| Compound | Case | Method | Seebeck coefficient (1e+18 cm⁻³ doping, 900 K) [uV/K] | Seebeck coefficient (1e+19 cm⁻³ doping, 900 K) [uV/K] | Seebeck coefficient (1e+20 cm⁻³ doping, 900 K) [uV/K] | Seebeck coefficient (1e+21 cm⁻³ doping, 900 K) [uV/K] |
|---|---|---|---|---|---|---|
| rock-salt BaTe | conduction electrons | r2SCAN + SOC | -632 | -435 | -242 | -86 |